First-principles data

With r2SCAN, we obtain for Pt6CoFe2 (Fmmm) a mean Bader atomic volume of iron of 9.4 Å3, a mean Bader atomic volume of cobalt of 9.9 Å3 and a mean Bader atomic volume of platinum of 16.7 Å3.